DFT results

1. SrCeN2 (Pmm2): r²SCAN unit cell volume 346.8 Å³, number of atoms in the cell 20
2. Nb6PdPt (Pm-3): r²SCAN unit cell volume 138.6 Å³, number of atoms in the cell 8, volume per atom 17.32 Å³
3. Gd(SH)2Br (P2_1/m): r²SCAN+rVV10 unit cell volume (Z = 2) 234.0 Å³
4. K2GeTe3 (C2/m): r²SCAN+rVV10 unit cell volume 920.9 Å³, number of atoms in the cell 24, volume per atom 38.37 Å³
5. Cr3Be3C (Fd-3m): GGA-PBEsol unit cell volume 1006 Å³, number of formula units Z 16, volume per atom 8.980 Å³
6. Zn8Ti12N9 (P-1): r²SCAN unit cell volume 681.5 Å³, number of formula units Z 2
7. Pu2HCl8 (P-1): r²SCAN+rVV10 unit cell volume 274.6 Å³, number of atoms in the cell 11, volume per atom 24.96 Å³
8. Ba2Au3Ga6 (P-62m): r²SCAN unit cell volume 252.4 Å³, number of atoms in the cell 11
9. Zn2Sn2AsP3 (C2): HSE unit cell volume (16 atoms) 374.7 Å³, volume per atom 23.42 Å³
10. Ni3GeSe5 (P2/m): r²SCAN unit cell volume 320.8 Å³, number of formula units Z 2
11. YInS3 (Cmc2_1): rev-vdW-DF2 unit cell volume (20 atoms) 515.4 Å³
12. SrW2Si2C (P4/mmm): LAK unit cell volume 100.8 Å³, number of formula units Z 1
13. Ag2CdSiSe2S2 (Fmm2): r²SCAN unit cell volume 766.1 Å³, number of atoms in the cell 32
14. Zn2Al3CrO8 (R-3m): HSE unit cell volume (hexagonal axes) 404.9 Å³, number of atoms in the cell 42
15. NaSnF5 (C2/c): r²SCAN unit cell volume 434.3 Å³, number of atoms in the cell 28
16. RhAgCu2 (Pmm2): r²SCAN unit cell volume (8 atoms) 108.6 Å³
17. Ti4NbCo (P4/mmm): r²SCAN unit cell volume (Z = 1) 96.10 Å³, volume per atom 16.02 Å³
18. InGaAl4P2Bi4 (Cm): HISS+SOC unit cell volume 672.8 Å³, number of atoms in the cell 24
19. Ga2ScAl3N4P2 (Cm): r²SCAN unit cell volume 345.0 Å³, number of formula units Z 2
20. Hf3Pd2Sn3 (P-62m): HSE03 unit cell volume (Z = 1) 163.0 Å³
21. Na2H4InO4Br (P4/nmm): GAM unit cell volume (24 atoms) 347.7 Å³, volume per atom 14.49 Å³
22. In2PAs (P-4m2): LDA unit cell volume 103.4 Å³, number of formula units Z 1
23. ZrWO5 (P2_1/c): r²SCAN+rVV10 unit cell volume (Z = 4) 356.2 Å³, volume per atom 12.72 Å³
24. Cu8Au(BC4N4)7(CN)4 (P-42m): r²SCAN unit cell volume (Z = 1) 1265 Å³, volume per atom 15.81 Å³
25. IrNiCu4 (P4/mmm): r²SCAN unit cell volume (6 atoms) 71.02 Å³, volume per atom 11.84 Å³
26. Ti2NbCoSi4 (Pmmm): r²SCAN unit cell volume 110.9 Å³, number of formula units Z 1
27. MgP2 (P2_1/c): r²SCAN unit cell volume (24 atoms) 553.4 Å³, volume per atom 23.06 Å³
28. Y2CoMnCSi2 (Cm): r²SCAN unit cell volume (14 atoms) 216.1 Å³, volume per atom 15.44 Å³
29. Ga2AlSb3 (Imm2): PET-OMat-S (machine-learned potential) unit cell volume 361.1 Å³, number of atoms in the cell 12
30. RbIF (I4/mmm): GGA-PBEsol unit cell volume 356.1 Å³, number of atoms in the cell 12
31. LaGaAl3 (Fmm2): PBEsol+U unit cell volume (Z = 4) 405.3 Å³
32. ZnMnSiO4 (R-3): r²SCAN+U unit cell volume (hexagonal axes) 1633 Å³, number of atoms in the cell 126, volume per atom 12.96 Å³